Li<sub>2</sub>Pt<sub>3</sub>Sb<sub>2</sub> (space group R3m); DFT-r2SCAN; real dielectric function ε<sub>1</sub>(633 nm): -9.2; absorptive part ε<sub>2</sub> of the complex permittivity for 633 nm light: 13